Calculated properties

We ran DFT-r2SCAN on BaSrAg₂Zn₂ in P3̄m1, no. 164 and found that its ε″ (interband, 0.5 eV) is 75, its ε″ (interband, 0.75 eV) is 37, its ε″ (interband, 1 eV) is 23, its ε″ (interband, 1.25 eV) is 22, its ε″ (interband, 1.5 eV) is 14 and its ε″ (interband, 2 eV) is 10.
We ran DFT-r2SCAN on IrPtCuGa in F-43m and found that its ε″ (interband, 0.5 eV) is 15, its ε″ (interband, 0.75 eV) is 19, its ε″ (interband, 1 eV) is 25, its ε″ (interband, 1.25 eV) is 26, its ε″ (interband, 1.5 eV) is 26 and its ε″ (interband, 2 eV) is 18.
When Sm3AlC in Pm-3m is calculated with DFT-r2SCAN, the ε″ (interband, 0.5 eV) is 30, the ε″ (interband, 0.75 eV) is 29, the ε″ (interband, 1 eV) is 21, the ε″ (interband, 1.25 eV) is 16, the ε″ (interband, 1.5 eV) is 15 and the ε″ (interband, 2 eV) is 20.
When La2Ni4AgP3 in P-4m2 is calculated with DFT-r2SCAN, the ε″ (interband, 3 eV) is 11 and the ε″ (interband, 5 eV) is 8.6.
When Ca₃LaPt₄ in P4/mmm, no. 123 is calculated with DFT-r2SCAN, the ε″ (interband, 3 eV) is 7.9 and the ε″ (interband, 5 eV) is 7.1.
We ran DFT-r2SCAN on TiSnSe₂ in R3̄m, no. 166 and found that its ε″ (interband, 0.5 eV) is 70, its ε″ (interband, 0.75 eV) is 27, its ε″ (interband, 1 eV) is 16, its ε″ (interband, 1.25 eV) is 17, its ε″ (interband, 1.5 eV) is 13 and its ε″ (interband, 2 eV) is 12.
When Tb₂Ni₂Zn in Immm, no. 71 is calculated with DFT-r2SCAN, the ε″ (interband, 3 eV) is 14 and the ε″ (interband, 5 eV) is 5.1.
We ran DFT-r2SCAN on La2Pt4Ge3As in P-4m2 and found that its ε″ (interband, 0.5 eV) is 66, its ε″ (interband, 0.75 eV) is 37, its ε″ (interband, 1 eV) is 26, its ε″ (interband, 1.25 eV) is 19, its ε″ (interband, 1.5 eV) is 16 and its ε″ (interband, 2 eV) is 15.